monoclinic MgSc2S4 in C2/m, No. 12 by a learned potential, harmonic, on a structure that the potential relaxed and DFT didn't => edge ratio ν_high/ν_low of the lowest-lying vibrational band gap predicted by an ML potential (1 for a gapless spectrum) 1, zero-point energy from a machine-learned potential 44.0 meV/atom, vibrational entropy at 298 K by a learned potential 173.6 J/(mol K)
orthorhombic Ca2Au3Sb in Fmmm, No. 69 by r²SCAN => energy above the ground-state hull 40 meV/atom, cohesive energy 3.63 eV/atom, density of states at the Fermi level 0.36 per eV per atom, unrenormalized Sommerfeld coefficient γ0 5.04 mJ/(mol K²), crystal density 9.08 g/cc, DFT+SOC formation energy -0.804 eV/atom
monoclinic AgMnTe3 in C2/c, No. 15 by r2SCAN+rVV10 => energy above the ground-state hull 69 meV/atom, cohesive energy 3.03 eV/atom, density of states at the Fermi level 0.41 per eV per atom, unrenormalized Sommerfeld coefficient γ0 4.90 mJ/(mol K²), crystal density 6.70 g/cc, DFT+SOC formation energy -0.199 eV/atom
tetragonal Mo2N in I4_1/amd, No. 141, +2.4% axial strain in the [110] direction by PBEsol+DMFT => electronic specific heat coefficient 5.835 mJ/(mol K²)
CaCl2·2H2O in Pbcn by r2SCAN+rVV10 => heat capacity Cv at 50 K 41.4 J/(mol K), heat capacity Cv at 100 K 81.9 J/(mol K), heat capacity Cv at 200 K 126.9 J/(mol K), heat capacity Cv at 298 K 147.6 J/(mol K), heat capacity Cv at 600 K 172.8 J/(mol K), heat capacity Cv at 1000 K 187.2 J/(mol K) [measured: heat capacity = 176 J/(mol K) for CaCl2(H2O)2 (298 K)]
tetragonal Rb2YbNb2O7 in I4/mmm, No. 139 by r²SCAN => energy above the ground-state hull 24 meV/atom, cohesive energy 5.85 eV/atom, density of states at the Fermi level 0.46 per eV per atom, unrenormalized Sommerfeld coefficient γ0 13.1 mJ/(mol K²), crystal density 5.99 g/cc, DFT+SOC formation energy -2.826 eV/atom
non-crystalline HfSiYOx (Hf:Si:Y = 59:23:18) by r2SCAN+rVV10 (remark: a learned potential made the glass) => lattice vibrational entropy at 300 K 2.29 k_B per atom, ZPE 74.9 meV/atom
tetragonal YTi2CoIr in I4mm, No. 107 by r²SCAN => energy above the ground-state hull 94 meV/atom, cohesive energy 5.62 eV/atom, density of states at the Fermi level 0.68 per eV per atom, unrenormalized Sommerfeld coefficient γ0 8.00 mJ/(mol K²), crystal density 8.09 g/cc, DFT+SOC formation energy -0.557 eV/atom
FeAl in Imma, +1% biaxial strain in the (001) plane by PBEsol+DMFT => electronic specific heat coefficient 28.78 mJ/(mol K²)
rhombohedral CuSb3(PO4)6 in R3, No. 146 by r²SCAN => S_vib at 50 K 31 J/(mol K), S_vib at 100 K 122 J/(mol K), S_vib at 200 K 333 J/(mol K), S_vib at 298 K 524 J/(mol K), S_vib at 600 K 969 J/(mol K), S_vib at 1000 K 1360 J/(mol K)
rhombohedral AgBi2PtO6 in R3, No. 146 by r²SCAN => energy above the ground-state hull 94 meV/atom, cohesive energy 3.84 eV/atom, density of states at the Fermi level 0.44 per eV per atom, unrenormalized Sommerfeld coefficient γ0 10.5 mJ/(mol K²), crystal density 9.42 g/cc, DFT+SOC formation energy -0.740 eV/atom
Co3Al4 in I4/mmm, +1.5% biaxial strain in the (001) plane, other dimensions held by PBEsol+DMFT => electronic specific heat coefficient 49.245 mJ/(mol K²)
tetragonal W2CuAl5 in P-4m2, No. 115, element: W by r2SCAN, harmonic => ratio of upper to lower edge energy of the lowest-energy phonon gap with the r2SCAN meta-GGA (taken as 1 if gapless) 1, r2SCAN ZPE 46.9 meV/atom, vibrational entropy S_vib at 298 K (r2SCAN) 194.4 J/(mol K), average vibrational frequency of W (r2SCAN) 151 cm⁻¹, tungsten mean force constant ⟨F⟩ calculated with r2SCAN 276 N/m, RMS displacement of W along one axis at 0 K (r2SCAN) 0.026 Å
marcasite-type FeSe2, P = 4 GPa by PBEsol => min. optical phonon freq. at Γ (imag. as negative) 151.8 cm⁻¹, mean linear expansion coefficient α at 300 K 7.339 ×10⁻⁶ K⁻¹, Grüneisen constant γ at 300 K 1.457, Cp(300 K) 67.47 J/(mol K), S_298.15 73.86 J/(mol K) [measured: FeSe2 (Pnnm) at ambient pressure: heat capacity = 72.9 J/(mol K) (298 K); FeSe2 (ferroselite, Pnnm) at ambient pressure: standard entropy = 20.76 cal/(mol K) (298 K)]
cubic TiAl3, [110], [001] shear strain component = +3% by PBEsol+DMFT => electronic specific heat coefficient 6.000 mJ/(mol K²)
trigonal BaPtRuO6 in P312, No. 149 by r²SCAN => energy above the ground-state hull 30 meV/atom, cohesive energy 4.85 eV/atom, density of states at the Fermi level 0.39 per eV per atom, unrenormalized Sommerfeld coefficient γ0 8.28 mJ/(mol K²), crystal density 6.47 g/cc, DFT+SOC formation energy -1.417 eV/atom
orthorhombic RbNa2AuO2 in Pnnm, No. 58 by r²SCAN => S_vib at 50 K 30.6 J/(mol K), S_vib at 100 K 75.6 J/(mol K), S_vib at 200 K 147.6 J/(mol K), S_vib at 298 K 198.6 J/(mol K), S_vib at 600 K 296.4 J/(mol K), S_vib at 1000 K 371.4 J/(mol K)
D03 Fe3Co by r²SCAN => S_vib at 50 K 2.8 J/(mol K), S_vib at 100 K 20.0 J/(mol K), S_vib at 200 K 63.2 J/(mol K), S_vib at 298 K 97.2 J/(mol K), S_vib at 600 K 162.8 J/(mol K), S_vib at 1000 K 213.2 J/(mol K)
cubic V6NiAs in Pm-3, No. 200 by r²SCAN => energy above the ground-state hull 50 meV/atom, cohesive energy 4.74 eV/atom, density of states at the Fermi level 0.83 per eV per atom, unrenormalized Sommerfeld coefficient γ0 15.76 mJ/(mol K²), crystal density 7.09 g/cc
Ni2AuSn in Fm-3m by r²SCAN => energy above the ground-state hull 76 meV/atom, cohesive energy 4.06 eV/atom, density of states at the Fermi level 0.49 per eV per atom, unrenormalized Sommerfeld coefficient γ0 4.64 mJ/(mol K²), crystal density 12.47 g/cc, DFT+SOC formation energy -0.066 eV/atom
tetragonal Co2RuInC in P4/mmm, No. 123 by r²SCAN => energy above the ground-state hull 128 meV/atom, cohesive energy 5.09 eV/atom, density of states at the Fermi level 0.36 per eV per atom, unrenormalized Sommerfeld coefficient γ0 4.25 mJ/(mol K²), crystal density 9.49 g/cc
Be4CdS5 in I-4m2 by PBEsol => min. optical phonon freq. at Γ (imag. as negative) 63.78 cm⁻¹, orientationally averaged electronic relative permittivity εr,∞ 5.677, mean linear expansion coefficient α at 300 K 5.313 ×10⁻⁶ K⁻¹, Grüneisen constant γ at 300 K 0.698, Cp(300 K) 193.9 J/(mol K), S_298.15 201.8 J/(mol K)
tetragonal YSc2SnC in P4/mmm, No. 123 by r²SCAN => energy above the ground-state hull 26 meV/atom, cohesive energy 5.44 eV/atom, density of states at the Fermi level 0.50 per eV per atom, unrenormalized Sommerfeld coefficient γ0 5.85 mJ/(mol K²), crystal density 5.10 g/cc, DFT+SOC formation energy -0.833 eV/atom
orthorhombic Co9Cu2Pd in Immm, No. 71 by PBEsol+DMFT => electronic specific heat coefficient 361.9 mJ/(mol K²)
hexagonal Pd3Ga in P6_3/mmc, No. 194 by PBEsol+DMFT => electronic specific heat coefficient 3.120 mJ/(mol K²)
MgNiTi2O6 in R3 by r2SCAN+U => S_vib at 50 K 4 J/(mol K), S_vib at 100 K 24 J/(mol K), S_vib at 200 K 91 J/(mol K), S_vib at 298 K 156 J/(mol K), S_vib at 600 K 303 J/(mol K), S_vib at 1000 K 423 J/(mol K)
tetragonal Ru2FeSi in P4/mmm, No. 123 by r²SCAN => energy above the ground-state hull 71 meV/atom, cohesive energy 5.87 eV/atom, density of states at the Fermi level 0.35 per eV per atom, unrenormalized Sommerfeld coefficient γ0 3.32 mJ/(mol K²), crystal density 9.33 g/cc
rhombohedral Co3Ga2Al2 in R-3m, No. 166, (0001) surface plane, 6.4 Å thick film by PBEsol+DMFT => electronic specific heat coefficient 13.965 mJ/(mol K²)
orthorhombic ordered RhCd0.5Hg1.5 in Cmmm, No. 65 by PBEsol+DMFT => electronic specific heat coefficient 2.610 mJ/(mol K²)
monoclinic Mg8Pd2Zn in Cm, No. 8 by r²SCAN => energy above the ground-state hull 37 meV/atom, cohesive energy 2.42 eV/atom, density of states at the Fermi level 0.33 per eV per atom, unrenormalized Sommerfeld coefficient γ0 8.5 mJ/(mol K²), crystal density 3.75 g/cc
orthorhombic GdNpSe4 in Imm2, No. 44 by r2SCAN+rVV10 => energy above the ground-state hull 33 meV/atom, cohesive energy 5.05 eV/atom, density of states at the Fermi level 0.55 per eV per atom, unrenormalized Sommerfeld coefficient γ0 7.74 mJ/(mol K²), crystal density 7.88 g/cc, DFT+SOC formation energy -1.682 eV/atom
orthorhombic TiGe in Cmmm, No. 65 by PBEsol+DMFT => electronic specific heat coefficient 2.890 mJ/(mol K²)